With r²SCAN+rVV10, we obtain for Ba$_2$PtSb$_3$ (Fmmm, orthorhombic) an average partial charge on barium by Bader partitioning of 1.32 e, an average partial charge on platinum by Bader partitioning of -1.11 e and an average partial charge on antimony by Bader partitioning of -0.51 e.

With r²SCAN+rVV10, we obtain for ordered SrSnAs$_{0.5}$P$_{0.5}$ (P4mm, tetragonal) an average partial charge on strontium by Bader partitioning of 1.44 e, an average partial charge on tin by Bader partitioning of 0.05 e, an average partial charge on arsenic by Bader partitioning of -1.45 e and an average partial charge on phosphorus by Bader partitioning of -1.52 e.

Calculations on Ca$_2$Ir$_2$Pt (Immm, orthorhombic) with r2SCAN yield an average partial charge on calcium by Bader partitioning of 1.40 e, an average partial charge on iridium by Bader partitioning of -0.93 e and an average partial charge on platinum by Bader partitioning of -0.94 e.

With r²SCAN+rVV10, we obtain for Fr$_2$Hg$_3$Cl$_8$ (Cm, monoclinic) an average partial charge on francium by Bader partitioning of 0.89 e, an average partial charge on mercury by Bader partitioning of 0.86 e and an average partial charge on chlorine by Bader partitioning of -0.55 e.

Calculations on La$_6$Zn$_2$In (Immm, orthorhombic) with r2SCAN yield an average partial charge on lanthanum by Bader partitioning of 0.74 e, an average partial charge on zinc by Bader partitioning of -1.29 e and an average partial charge on indium by Bader partitioning of -1.84 e.

Calculations on Sr$_2$YScS$_4$ (P2/m, monoclinic) with r2SCAN yield an average partial charge on strontium by Bader partitioning of 1.41 e, an average partial charge on yttrium by Bader partitioning of 1.85 e, an average partial charge on scandium by Bader partitioning of 1.69 e and an average partial charge on sulfur by Bader partitioning of -1.59 e.

Calculations on EuHgPb (P6$_3$mc, hexagonal) with r2SCAN yield an average partial charge on europium by Bader partitioning of 1.28 e, an average partial charge on mercury by Bader partitioning of -0.74 e and an average partial charge on lead by Bader partitioning of -0.54 e.

Calculations on BaAuZn$_2$Ga (I4mm, tetragonal) with r2SCAN yield an average partial charge on barium by Bader partitioning of 1.28 e, an average partial charge on gold by Bader partitioning of -1.03 e, an average partial charge on zinc by Bader partitioning of 0.05 e and an average partial charge on gallium by Bader partitioning of -0.35 e.

Calculations on Mg$_2$Co$_3$Zn (R-3m, rhombohedral) with r2SCAN yield an average partial charge on magnesium by Bader partitioning of 1.57 e, an average partial charge on cobalt by Bader partitioning of -0.87 e and an average partial charge on zinc by Bader partitioning of -0.54 e.

With r2SCAN, we obtain for Y$_6$PdCu$_5$ (Cmmm, orthorhombic) an average partial charge on yttrium by Bader partitioning of 1.53 e, an average partial charge on palladium by Bader partitioning of -1.89 e and an average partial charge on copper by Bader partitioning of -1.46 e.

With r2SCAN, we obtain for NaEuVO4 (Cmcm) an average partial charge on sodium by Bader partitioning of 0.89 e, an average partial charge on europium by Bader partitioning of 1.77 e, an average partial charge on vanadium by Bader partitioning of 2.19 e and an average partial charge on oxygen by Bader partitioning of -1.21 e.

Calculations on LiAcPuO$_6$ (P312, trigonal) with r2SCAN yield an average partial charge on lithium by Bader partitioning of 0.91 e, an average partial charge on actinium by Bader partitioning of 2.42 e, an average partial charge on plutonium by Bader partitioning of 2.82 e and an average partial charge on oxygen by Bader partitioning of -1.02 e.